DFT results

Formula & Theory & Unit cell volume (8 atoms) [Å³] \\
\hline
CrB-type YCo & DFT-PBEsol & 157.2 \\